[BLYP] K₂PbSe₄Zr [P2/m], neutral K_Zr defect, 32 atoms/cell: calculated widest gap near the Fermi level = 1.216 eV, calculated gap between filled and empty levels = 0.000 eV
[CAM-B3LYP] AgBrO₂Sr₂ [R-3m], Hg_Ag defect, 1/4 substitution (remark: doubtful): calculated widest gap near the Fermi level = 4.039 eV